DFT results

Crystal; Space group; Theory; Result
SnZnSe2; P-4m2; PET-MAD-S 1.6 (machine-learned potential); "cell volume V 117.1 Å³; number of formula units Z 1; volume per atom 29.29 Å³"
Cs3Cr2O8H; C2/m; r2SCAN; "volume of the unit cell 532.0 Å³; number of atoms in the cell 28"
CaRhO6I; P312; LAK; "cell volume 117.8 Å³; number of formula units Z 1; volume per atom 13.09 Å³"
In7N; P-4m2; r2SCAN+rVV10; "unit cell volume 371.5 Å³; number of formula units Z 2"